- La₂C₂S (space group #15): DFT-r2SCAN colour CIELAB (L*) 67, colour CIELAB (a*) 7, colour CIELAB (b*) 45, colour CIELAB (C*) 46
- Sr₂SnGe₂ (space group #65): DFT-r2SCAN colour CIELAB (L*) 69, colour CIELAB (a*) 0.00, colour CIELAB (b*) -4, colour CIELAB (C*) 4
- CuV₂Se₄ (space group #227): DFT-r2SCAN colour CIELAB (L*) 61, colour CIELAB (a*) -3, colour CIELAB (b*) -6, colour CIELAB (C*) 6
- MgCu₂P₂ (space group #164): DFT-r2SCAN colour CIELAB (L*) 75, colour CIELAB (a*) -4, colour CIELAB (b*) 35, colour CIELAB (C*) 35
- Sc₈C₅ (space group #12): DFT-r2SCAN colour CIELAB (L*) 68, colour CIELAB (a*) 0.00, colour CIELAB (b*) 4, colour CIELAB (C*) 4
- Sc₃Au₂Al (space group #123): DFT-r2SCAN colour CIELAB (L*) 76, colour CIELAB (a*) 3, colour CIELAB (b*) 7, colour CIELAB (C*) 8
- Y₂Pt₄Zn₃ (space group #64): DFT-r2SCAN colour CIELAB (L*) 78, colour CIELAB (a*) 0.00, colour CIELAB (b*) 3, colour CIELAB (C*) 3
- Sc3TaRh12 (space group P4/mmm): DFT-r2SCAN colour CIELAB (L*) 83, colour CIELAB (a*) 1, colour CIELAB (b*) 10, colour CIELAB (C*) 10
- TiIrSe₄ (space group #12): r2SCAN+rVV10 colour CIELAB (L*) 68, colour CIELAB (a*) 5, colour CIELAB (b*) 0.00, colour CIELAB (C*) 5
- Mg₂Pd₃In₃ (space group #193): DFT-r2SCAN colour CIELAB (L*) 87, colour CIELAB (a*) 1, colour CIELAB (b*) 4, colour CIELAB (C*) 4
- BaLaTe₂ (space group #194): r2SCAN+rVV10 colour CIELAB (L*) 44, colour CIELAB (a*) 4, colour CIELAB (b*) -16, colour CIELAB (C*) 17
- La₃Mg₇Ge₄ (space group #12): DFT-r2SCAN colour CIELAB (L*) 78, colour CIELAB (a*) 1, colour CIELAB (b*) 0.00, colour CIELAB (C*) 1
- VCuZn (space group Cmme): DFT-r2SCAN colour CIELAB (L*) 83, colour CIELAB (a*) -2, colour CIELAB (b*) 4, colour CIELAB (C*) 5
- cubic SRO: DFT-r2SCAN colour CIELAB (L*) 40, colour CIELAB (a*) -3, colour CIELAB (b*) -21, colour CIELAB (C*) 22
- TaRhGe (space group #187): DFT-r2SCAN colour CIELAB (L*) 79, colour CIELAB (a*) 4, colour CIELAB (b*) -7, colour CIELAB (C*) 8
- Mg₂Ni₂H₅ (space group #123): DFT-r2SCAN colour CIELAB (L*) 75, colour CIELAB (a*) -7, colour CIELAB (b*) 8, colour CIELAB (C*) 10